Computed values

- rock-salt CsH (space group Fm-3m): PBEsol unit cell volume (8 atoms) 245.2 Å³